DFT results

[r2SCAN+rVV10] WSe4At (P-1): calculated band-gap energy = 1.11 eV
[r²SCAN] AlInF4 (P4/mmm): volume = 14.0 A^3/atom
[r²SCAN] NiCa16S15 (Im-3m), neutral V_S: total magnetic moment difference (cell with one vacancy minus perfect cell) = 0.00 μ_B
[HISS] MgZnS2 (Pnma), (001) surface, 6.9 Å film: calculated Eg^dir = 4.377 eV
[r²SCAN] ZnIrFe2 (P4/mmm): PDOS(EF) of iron 3d orbitals per eV per atom of Fe = 0.45, PDOS(EF) of iridium 5d orbitals per eV per atom of Ir = 0.45, PDOS(EF) of zinc 3d orbitals per eV per atom of Zn = 0.014
[r²SCAN] ThCr2Si2-type RbCo2Se2 (I4/mmm): calculated band-gap energy = 0.29 eV
[r2SCAN with spin–orbit coupling] LiYbSb (Pnma), holes (remark: The undoped crystal's own electrons and holes change the coefficient by 10 μV/K or more up to 10²¹ per cm³ at 300 K, up to 10²¹ at 600 K and up to 10²¹ at 900 K, and the second set's often at heavier doping and lower temperature too. Those values, of which some even have their sign reversed, hang on the overlap, and on giving electrons and holes the same relaxation time. r2SCAN can close a real gap; The holes are so heavy that they may hop rather than move in bands, which the calculation assumes): thermopower at 900 K for a doping level of 1e+18 cm⁻³ = -73 μV K⁻¹, thermopower at 900 K for a doping level of 1e+19 cm⁻³ = -73 μV K⁻¹, thermopower at 900 K for a doping level of 1e+20 cm⁻³ = -73 μV K⁻¹, thermopower at 900 K for a doping level of 1e+21 cm⁻³ = -80 μV K⁻¹
[r2SCAN+rVV10] Fm-3m Rh(100) on P42/mnm GeO2(110): minimum atom–atom distance between film and substrate = 1.97 angstrom, interfacial dipole shift = -1.71 eV
[r²SCAN] PtNb4Ta (P21/m): volume-normalized absorption cross section of a small nanosphere in water (400–700 nm) = 12 μm²/μm³, volume-normalized absorption cross section of a small nanosphere in water (700–1350 nm) = 3.0 μm²/μm³
[HSE06] AlGaCu2Te4 (I-42m), (103) surface, a half layer of Cu termination above Te and Ga, from the bulk band edges: surface IP = 5.06 eV
[r2SCAN+rVV10] CsKAs (P4/mbm), (110) surface: surface energy σ = 0.28 J m⁻²
[mBEEF] Mg2SeS (P-4m2), -1% uniaxial strain along [100] (remark: doubtful): hole effective mass (harmonic mean over directions) = 0.742 m_e
[r²SCAN] AlCu5Pd4 (P-1): signed spin polarisation of the current (majority +, minority −) = 0.00 %, minimum plasma energy ħω_p over all directions = 5.18 eV, plasma frequency maximized over polarization directions = 6.91 eV, resistivity–MFP product = 11.9 10⁻¹⁶ Ω m², product of bulk resistivity and mean free path along the most favourable axis = 8.9 10⁻¹⁶ Ω m², worst-axis ρλ product = 14.8 10⁻¹⁶ Ω m²
[r2SCAN with HSE06 band edges] BeCN2 (I-42d), Sc on Be's site: luminescence band width at 300 K for capture of a hole by the defect with charge -1 = 0.87 eV
[r2SCAN+SOC] Zr4AsN2S (P-6m2), neutral S_i, 32-atom cell: density of states N(E) averaged over approximately EF ± 0.4 eV = 0.378 states/eV per atom
[r2SCAN+U+rVV10] CoMnO4 (Pmc21): modulus of rigidity (G) = 47.0 GPa, E-modulus = 117 GPa, Poisson ratio = 0.25, ρ = 4.84 g/cc, incompressibility K = 45.0 GPa, universal anisotropy index A^U = 11